First-principles data

Ga7As6Bi [I-4m2] / r²SCAN / lowest optical phonon frequency at Γ (imaginary shown as negative): 31.91 cm⁻¹ / orientation-averaged phonon thermal conductivity at 300 K: 14.24 W/m·K / κL perpendicular to c at 300 K: 17.98 W/m·K / κl,avg (300 K, no isotope scattering): 14.48 W/m·K
amorphous Al64La18Y18 oxide / r2SCAN+rVV10 (remark: a learned potential made the glass; this method failed its lab check; its conductivities tend to be low) / thermal conductivity at 300 K from Allen-Feldman theory: 0.924 W/m·K / thermal diffusivity a (T = 300 K): 0.403 mm²/s
NaPbYCl6 [No. 163] / r2SCAN shifted to the HSE06 gap+SOC / refractive index perpendicular to the c axis at 589 nm: 1.90 / nc(589 nm): 1.89
Ca4Ni3C5 [C2/m] / r2SCAN+SOC (remark: The undoped crystal's own electrons and holes change the coefficient by 10 μV/K or more up to 10²¹ per cm³ at 300 K, up to 10²¹ at 600 K and up to 10²¹ at 900 K, and the second set's often at heavier doping and lower temperature too. Those values, of which some even have their sign reversed, hang on the overlap, and on giving electrons and holes the same relaxation time. r2SCAN can close a real gap. HSE06 gives these bands no gap) / intrinsic carrier conc. (T = 300 K): 9.2e+20 cm^-3 / intrinsic carrier conc. (T = 600 K): 9.8e+20 cm^-3 / intrinsic carrier conc. (T = 900 K): 1.1e+21 cm^-3
L12 ScRh3(100)/cubic TiPtGe(100) contact / r2SCAN+rVV10 with HSE06 band edges (remark: this method failed a lab check: a barrier's change between two metals on one substrate) / Schottky barrier Φn: 1.22 eV / Schottky barrier Φp: 0.28 eV
La2GdMg3Rh2Pt [No. 38] / r²SCAN / total magnetic moment per atom: 0.83 μB per atom
BaSrBiInO6 [No. 216] / r²SCAN / magnitude of e²qQ/h at the O site: 6.86 MHz / highest NQR transition frequency for O: 2.05 MHz
Ca2MgIr2Al [Ibam] / r²SCAN / bulk modulus B: 71 GPa
cubic PbS(100)/cubic PbTe(100) junction / r2SCAN+rVV10 / interfacial work of separation: 0.452 J/m^2 / d_min (film–substrate): 3.32 Å / interface dipole: -0.211 eV
MgZn3Se2Te2 [No. 156], under biaxial strain of -1.2% in the (0001) plane / r²SCAN / lowest optical phonon frequency at Γ (imaginary shown as negative): 31.07 cm⁻¹
Ba2Co(BO3)2 [No. 12] / r2SCAN+U / separation of the two highest valence bands in the VBM spin channel: 0.00 eV
Cs2IBr [R-3m] / r2SCAN+SOC / energy separation of the spin-split valence bands: 0.00 meV / valence-band spin-splitting strength αv: 0.00 eV Å / spin splitting of the conduction band: 0.00 meV / SOC-induced spin-splitting parameter α (conduction band): 0.00 eV Å
amorphous Si2N2O, V on Si's site, mean over sites / HSE (remark: this method missed its lab check in oxides; a learned potential made the glass; often inside a band) / vertical defect level above Ev, charge state -1 to -2: 5.14 eV / vertical (Franck–Condon) -1 → -2 transition level below the CBM: -0.55 eV
C12H34Cl2N2O2 [P-1] / r2SCAN+rVV10 / CBM effective mass: 0.99 m_0
Cs2K3H5 [No. 12] / r2SCAN+rVV10 / avg. Bader charge (Cs): 0.75 e / avg. Bader charge (K): 0.78 e / avg. Bader charge (H): -0.77 e
Rb2CuAlP2 [Ibam] / r2SCAN+rVV10 shifted to the HSE06 gap / long-wavelength limit of the optical refractive index n∞: 2.69 / electronic dielectric constant: 7.25 / RI at 589 nm: 3.09 / long-wavelength Δn: 0.181 / Δn at 589 nm: 0.332 / energy at which direct absorption first reaches 1 per micrometre: 2.17 eV
Zn2SnSiAs4 [No. 121] / HSE / calculated energy band gap: 0.74 eV
Sc4CoNi4Si [No. 83] / r²SCAN / total magnetic moment per atom: 0.07 μB per atom
CaSn4Se5 [No. 71], n-type conduction / HSE06+SOC / max. power factor/τ (Seebeck magnitude ≥ 100 μV/K, T = 600 K): 20 ×10¹⁰ W/(m K² s) / max. power factor/τ (Seebeck magnitude ≥ 100 μV/K, T = 900 K): 39 ×10¹⁰ W/(m K² s)
Fr2NaAsBr6 [No. 225] / r²SCAN / E_form: -1.49 eV atom⁻¹
Al2GaP2As [I4mm] / OFR2 / V/N: 16.9 Å^3/atom
YCoAl2 [No. 63] / r²SCAN / maximum first-shell bond length around aluminum: 2.763 Å
Sc2ZrCu3Al3 [No. 38] / r²SCAN / magnitude of e²qQ/h at the Zr site: 18.1 MHz / highest NQR transition frequency for Zr: 4.99 MHz
K2HgSn [No. 194] / HSE06 with spin-orbit coupling / calculated energy band gap: 0.39 eV